Calculations on a Se-on-Cd antisite in orthorhombic cadmium beryllium selenide CdBeSe2 (Pna2_1) with DD-RSH-CAM (remark: further charges may be stable) yield a (+1/+2) double donor level above the valence band of 0.28 eV, a (+1/+2) double donor level below the conduction band of 3.03 eV, a (0/+1) donor level above the valence band of 0.82 eV, a (0/+1) donor level below the conduction band of 2.49 eV, a (-2/0) transition level above the valence band of 2.08 eV and a (-2/0) transition level below the conduction band of 1.23 eV.

With G0W0 from r2SCAN, we obtain for rhombohedral rubidium neodymium sulfide RbNdS2 (R-3m) (remark: 4f levels left out) a calculated Eg,dir − Eg (G0W0, no excitonic effects) of 0.51 eV.

Calculations on trigonal Cs3Sb2I6Br3 (P-3m1) with r2SCAN+rVV10 yield a 5p-projected electron count per Cs site in the occupied bands of 6.0, an occupied Cs 5p band center relative to the valence band maximum of -7.92 eV, a 5s-projected electron count per Sb site in the occupied bands of 1.9, an occupied Sb 5s band center relative to the valence band maximum of -8.28 eV, a 5p-projected electron count per Sb site in the occupied bands of 2.4 and a 5p-projected electron count per I site in the occupied bands of 5.4.

With r2SCAN+rVV10, we obtain for monoclinic barium thorium cadmium antimonide Ba2ThCd2Sb4 (C2/m) a calculated VBM–CBM gap of 0.24 eV.

With r2SCAN+U, we obtain for tetragonal thallium barium chromium fluoride TlBa2Cr2F11 (I4/mmm) a ΔE_hull of 10 meV/atom, a mass density of 4.92 g cm⁻³ and a ΔEf with SOC of -3.380 eV/atom.

When unstrained KAlSiO4 (kaliophilite) is measured, the refractive index is 1.532 (at 589 nm). With HSE06+BSE, we obtain for tetragonal KAlSiO4 (I-4) (+1.2% biaxial strain in the (110) plane) an Eb (lowest direct exciton) of 1.095 eV and a refractive index n at 589 nm with electron-hole interaction of 1.586.

Calculations on trigonal Cs3HF2 (P-3m1) with r2SCAN + SOC yield a spin-splitting energy ΔE (VB) of 0.00 meV, a valence-band spin-splitting coefficient α of 0.00 eV Å, a conduction-band spin splitting Δc of 0.00 meV and a coefficient α of the linear-in-k spin splitting in the conduction band of 0.00 eV Å.

Calculations on Rb6H4IBr (C2/m) with r²SCAN yield a mass density of 2.997 g cm⁻³, a ⟨dNN⟩ of 3.131 angstrom, a unit-cell parameter a of 23.73 angstrom, a lattice constant b of 4.547 angstrom, a length of lattice vector c of 7.874 angstrom and a conventional unit cell angle β of 109.3 deg.

With r2SCAN+rVV10, we obtain for trigonal platinum telluride PtTe5 (P-3m1) a net magnetic moment μ of 0.00 μB per atom.

With PBEsol, we obtain for hexagonal NaBrF2 (P6_3/mmc) (-1.5% uniaxial strain along [0001], other dimensions held) a calculated VBM–CBM gap of 1.60 eV.

Calculations on ZrTa2Ru (P4mm) with optPBE-vdW yield an enthalpy of formation of -0.26 eV/atom.

With r²SCAN, we obtain for tetragonal dimanganese arsenide (Mn2As) (P4/nmm) a net magnetic moment μ of 0.00 μB per atom.